{"formula": "hexagonal CaPt3B", "sg": "P-6m2, no. 187", "xc": "DFT (r2SCAN)", "hull distance [meV/atom]": 19, "crystal binding energy relative to isolated atoms [eV/atom]": 5.86, "electronic density of states at the Fermi level N(E_F) [per eV per atom]": 0.14, "bare electronic specific heat coefficient γ [mJ/(mol K²)]": 1.60, "ρ [g/cc]": 13.65, "formation energy with SOC [eV/atom]": -0.763}